{"compound": "Pd3Pt3Ga2", "space_group": "Pmmm", "method": "r²SCAN", "bulk modulus [GPa]": 207}
{"compound": "ordered As2Se1.5Te1.5", "space_group": "Cm", "method": "PET-OMat-S+D3(BJ) (machine-learned potential)", "bulk modulus [GPa]": 42}
{"compound": "BaAu6Ge", "space_group": "R-3m", "method": "r²SCAN", "bulk modulus [GPa]": 87}
{"compound": "Ba3TiSn2O9", "space_group": "P-3m1", "method": "r²SCAN", "bulk modulus [GPa]": 166}
{"compound": "botallackite (Cu2(OH)3Cl)", "method": "r2SCAN+rVV10", "bulk modulus [GPa]": 50}
{"compound": "Mn2Sc3AlO8", "space_group": "P2_1/m", "method": "r2SCAN+U", "bulk modulus [GPa]": 132}
{"compound": "Mg4CdS5", "space_group": "I-4m2", "method": "r²SCAN", "bulk modulus [GPa]": 60}
{"compound": "ScPO4", "space_group": "Cmcm", "method": "r²SCAN", "bulk modulus [GPa]": 103}
{"compound": "YNbN2", "space_group": "R3m", "method": "r²SCAN", "bulk modulus [GPa]": 237}
{"compound": "NaBaTiSbO6", "space_group": "P4/nmm", "method": "r²SCAN", "bulk modulus [GPa]": 148}
{"compound": "Na2CdBr4", "space_group": "Cmmm", "method": "r2SCAN+rVV10", "bulk modulus [GPa]": 18}
{"compound": "LaNiP", "space_group": "P63/mmc", "method": "r²SCAN", "bulk modulus [GPa]": 114}